MgTe/Mg0.5625Cd0.4375Te heterostructure on Cd0.125Mg0.875Te(110)
functional: HSE06 + SOC
CBO (second layer relative to the first layer): -0.467 eV
VBO (first layer relative to the second layer): -0.345 eV
calculated energy gap of the first layer: 2.993 eV
calculated energy gap of the second layer: 2.181 eV